First-principles data

vdW-DF-cx gives chalcopyrite magnesium silicon phosphide (space group I-42d, #122) a conventional cell volume (16 atoms) of 340.9 Å³ and a volume per atom of 21.31 Å³. BEEF-vdW predicts that Li2IrIn (space group F-43m, #216) has a conventional cell volume (Z = 4) of 254.9 Å³. SevenNet-l3i5 (machine-learned potential) gives Nb2Fe3Ni4 (space group C2/m, #12) a conventional cell volume (18 atoms) of 225.6 Å³. SevenNet-0 (machine-learned potential) gives Ta3NbO8F4 (space group Pmm2, #25) a conventional cell volume of 251.4 Å³, a number of formula units Z of 1 and a volume per atom of 15.71 Å³. r²SCAN+D3(BJ) gives barium yttrium oxide (space group Fd-3m, #227) a conventional cell volume (Z = 8) of 978.7 Å³. DFT (PBE) predicts that CrB-type ThCo has a conventional cell volume of 165.7 Å³ and a number of formula units Z of 4. DFT (PBE) predicts that Sc3In2GaN6 (space group C2/m, #12) has a conventional cell volume of 282.3 Å³ and a number of atoms in the cell of 24. r2SCAN meta-GGA predicts that La2Pd2GeBi (space group P-6m2) has a conventional cell volume of 151.3 Å³, a number of atoms in the cell of 6 and a volume per atom of 25.21 Å³. r2SCAN meta-GGA predicts that CaCu3V4O12 (space group Im-3, #204) has a conventional cell volume (Z = 2) of 383.2 Å³. DFT (PBEsol) gives BaSrW2O8 (space group I-4) a conventional cell volume of 371.5 Å³ and a number of atoms in the cell of 24. BEEF-vdW predicts that ScAu2Ga (space group Fm-3m, #225) has a conventional cell volume of 297.1 Å³ and a number of formula units Z of 4. r2SCAN meta-GGA predicts that SnTaS2 (space group P63/mmc, #194) has a conventional cell volume of 168.1 Å³ and a number of formula units Z of 2. SevenNet-l3i5 (machine-learned potential) predicts that BaZnSn3 (space group I4mm) has a conventional cell volume of 299.2 Å³ and a number of atoms in the cell of 10. PET-OMat-S (machine-learned potential) predicts that La2RuPd (space group Fm-3m) has a conventional cell volume of 379.0 Å³ and a number of atoms in the cell of 16. r²SCANh gives TiSnWO6 (space group Pna21, #33) a conventional cell volume (36 atoms) of 471.6 Å³. r²SCAN+rVV10 predicts that ζ′-Ag2Ga has a conventional cell volume (9 atoms) of 148.1 Å³. PBE+D3(BJ) gives Cu4Ga4S3Se5 (space group P3m1) a conventional cell volume of 335.9 Å³, a number of atoms in the cell of 16 and a volume per atom of 21.00 Å³. PBE+D3(BJ) predicts that Cd2SeTe (space group P-4m2) has a conventional cell volume of 125.1 Å³ and a number of formula units Z of 1. DFT (PBEsol) predicts that HfTa3N4 (space group R-3m, #166) has a conventional cell volume (hexagonal axes) of 256.3 Å³ and a number of atoms in the cell of 24. r2SCAN meta-GGA predicts that ZrRhSb (space group F-43m, #216) has a conventional cell volume (12 atoms) of 250.0 Å³ and a volume per atom of 20.83 Å³. HSE06 hybrid DFT gives L12 ZnPt3 (space group Pm-3m, #221) a conventional cell volume of 58.95 Å³, a number of atoms in the cell of 4 and a volume per atom of 14.74 Å³. r2SCAN meta-GGA gives Ti3TaC2 (space group R-3m, #166) a conventional cell volume (hexagonal axes) of 481.3 Å³ and a number of atoms in the cell of 36. optB88-vdW predicts that HfZrS4 (space group P2/m) has a conventional cell volume (6 atoms) of 134.9 Å³. PET-OMAD-S (machine-learned potential) gives SrTaP2O8 (space group C2/m, #12) a conventional cell volume of 325.8 Å³, a number of atoms in the cell of 24 and a volume per atom of 13.57 Å³.